First-principles data

formula & space group & functional & result \\
\hline
orthorhombic BaCsI3 & Pnma, orthorhombic & DFT (PBE) & volume of the conventional unit cell (20 atoms) 1137 Å³; volume per atom 56.83 Å³ \\
SrPt2Zn3 & P6/mmm & r²SCAN+D3(BJ) & volume of the conventional unit cell 108.0 Å³; number of atoms in the cell 6 \\